Calculated properties

ErLa2O4Cl (P4/mmm) by DFT-r2SCAN (remark: not the ground state) -> cell volume V 144.6 Å³, number of atoms in the cell 8
TaMnFe4 (F-43m) by DFT-r2SCAN -> unit cell volume 311.8 Å³, number of atoms in the cell 24
CuS₂O₇ (P-1, No. 2) by DFT-PBEsol -> unit cell volume (Z = 2) 273.9 Å³
K₂BrF (P4/mmm, No. 123) by PET-OMAD-S (machine-learned potential) -> unit-cell volume (Z = 1) 115.1 Å³
Sr2Se3 (P-1) by PET-MAD-S 1.6 (machine-learned potential) -> unit cell volume 150.8 Å³, number of atoms in the cell 5, volume per atom 30.17 Å³
Zr2CoNiGeSb (R3m) by DFT-r2SCAN -> unit cell volume (hexagonal axes, 18 atoms) 318.6 Å³
CuTeF₆ (Fm-3m, No. 225) by DFT-r2SCAN -> unit-cell volume 536.7 Å³, number of atoms in the cell 32
SrLaTi2O6 (I-42m) by r²SCAN-L -> unit-cell volume (20 atoms) 241.8 Å³
KRbAgRhF6 (F-43m) by OFR2 -> cell volume V (40 atoms) 630.3 Å³
LaGaGeH (P3m1, No. 156) by r²SCAN+rVV10 -> cell volume (Z = 1) 71.48 Å³
Au₃AgCu₂ (P4/mmm, No. 123) by DFT-HSE06 -> unit cell volume 94.45 Å³, number of formula units Z 1
CsSnF₅ (C2/m, No. 12) by DFT-r2SCAN -> volume of the conventional unit cell 254.7 Å³, number of atoms in the cell 14
CuBiNF (P3m1, No. 156) by optB88-vdW -> unit cell volume (4 atoms) 70.93 Å³
LiInH4 (I-4) by DFT-r2SCAN -> unit cell volume 208.7 Å³, number of atoms in the cell 12, volume per atom 17.39 Å³
Li₂BaTe₂ (I4/mmm, No. 139) by DFT-PBEsol -> cell volume 275.1 Å³, number of atoms in the cell 10, volume per atom 27.51 Å³
titanium diselenide (TiSe₂) (P4₂/nmc, No. 137) by GFN1-xTB (tight binding) (remark: doubtful) -> unit cell volume (Z = 2) 117.0 Å³
Ni2HfO3(O2) (Pnnm) by DFT-HSE06 -> unit-cell volume (32 atoms) 312.3 Å³, volume per atom 9.760 Å³
Pb₂HfNbO₆ (R3m, No. 160) by SOGGA -> unit cell volume (hexagonal axes, Z = 3) 404.8 Å³
LaMn₂N₂ (I4/mmm, No. 139) by DFT-r2SCAN -> conventional cell volume (Z = 2) 131.1 Å³
Ba₂ZrTiO₆ (P4/mmm, No. 123) by DFT-PBE -> volume of the unit cell 143.1 Å³, number of formula units Z 1
HgZnSeS (P3m1, No. 156) by r²SCAN+D3(BJ) -> unit cell volume 95.06 Å³, number of formula units Z 1
Al₃In₃P₂Bi₃Sb (Pmm2, No. 25) by DFT-r2SCAN -> unit cell volume 360.8 Å³, number of formula units Z 1, volume per atom 30.07 Å³
InAl₂As₃ (I-4m2, No. 119) by AM05 -> unit cell volume (Z = 2) 295.8 Å³, volume per atom 24.65 Å³
K3MoF6 (Fm-3m) by DFT-PBE -> volume of the conventional unit cell (40 atoms) 762.8 Å³